Simulation summary

Compound & Symmetry & Functional & Electronic DOS at the Fermi energy [per eV per atom] \\
\hline
V2CrPt8 & C2/m, No. 12 & r2SCAN meta-GGA & 0.83 \\